When cubic antiperovskite Sr3GeO in Pm-3m is calculated with SG4, the highest Γ-point phonon frequency of the simulation cell is 356.1 cm-1.
When P42/nmc HgI2(001) on Pmn21 Te2SO7(010) is calculated with r²SCAN+rVV10, the work of interfacial separation is 0.141 J m⁻², the shortest nearest-neighbour distance across the interface is 3.58 Å and the dipole-induced potential shift at the interface is -0.0435 eV.
When Ag(001) on V2O5(001) (shcherbinaite structure) is calculated with r²SCAN+rVV10 with HSE06 band edges, the electron injection barrier is 0.53 eV.
When Sc4Cu2GaAl in R-3m is calculated with DFT-r2SCAN, the average atomic basin volume of scandium from Bader analysis is 12.0 Å3, the average atomic basin volume of copper from Bader analysis is 22.3 Å3, the average atomic basin volume of gallium from Bader analysis is 28.0 Å3 and the average atomic basin volume of aluminum from Bader analysis is 24.9 Å3.
We ran DFT-r2SCAN on La5Pd5Pt2 in C2/m and found that its reflection dip wavelength λ_dip is 500 nm and its reflectance R(λ_dip) is 42 %.
When SrLaNiRuO6(100) in Pc is calculated with DFT-r2SCAN (remark: may be polar), the specific surface energy is 1.38 J m⁻².
When YTiAl4 in F-43m is calculated with DFT-r2SCAN, the elastic constant C11 is 200 GPa, the elastic constant C12 is 44.9 GPa and the elastic constant C44 is 64.6 GPa.
When AgCuSe6 in C2/m ((100)-plane biaxial strain: +2%) is calculated with vdW-DF2, the calculated energy band gap is 0.00 eV.